DFT results

half-Heusler BiPdY / CHGNet 0.3.0+D3(BJ) (machine-learned potential) / volume of the conventional unit cell (Z = 4): 293.2 Å³ / volume per atom: 24.43 Å³